First-principles data

According to r²SCAN, Zr2HfSb3 (Cmcm) has a bulk modulus of 99 GPa.